Computed values

DFT (PBEsol) run on YInGa in #156 finished: second-order elastic constant C13 = 58.13 GPa, second-order elastic constant C33 = 57.82 GPa, second-order elastic constant C44 = 61.60 GPa, VRH Poisson's ratio = 0.276, polycrystalline longitudinal sound velocity = 4.008 km/s, polycrystalline transverse sound velocity = 2.232 km/s
DFT (PBEsol) run on HfNb3O6 in #148 finished: second-order elastic constant C13 = 102.8 GPa, second-order elastic constant C33 = 226.6 GPa, second-order elastic constant C44 = 85.60 GPa, VRH Poisson's ratio = 0.303, polycrystalline longitudinal sound velocity = 5.940 km/s, polycrystalline transverse sound velocity = 3.159 km/s
r2SCAN meta-GGA run on Rb2SrF2I2 in #139 finished: second-order elastic constant C13 = 4.48 GPa, second-order elastic constant C33 = 27.52 GPa, second-order elastic constant C44 = 7.36 GPa, VRH Poisson's ratio = 0.234, polycrystalline longitudinal sound velocity = 2.996 km/s, polycrystalline transverse sound velocity = 1.764 km/s
r2SCAN meta-GGA run on ZnAlPSe in R3m finished: second-order elastic constant C13 = 41.24 GPa, second-order elastic constant C33 = 151.6 GPa, second-order elastic constant C44 = 35.68 GPa, VRH Poisson's ratio = 0.276, polycrystalline longitudinal sound velocity = 5.812 km/s, polycrystalline transverse sound velocity = 3.235 km/s